| compound | space group | case | functional | maximum power factor divided by relaxation time at 300 K [×10¹⁰ W/(m K² s)] | maximum power factor divided by relaxation time at 600 K [×10¹⁰ W/(m K² s)] | maximum power factor divided by relaxation time at 900 K [×10¹⁰ W/(m K² s)] |
|---|---|---|---|---|---|---|
| WO2(TeO3) | Cc | holes | r2SCAN + spin-orbit coupling | 11 | 25 | 32 |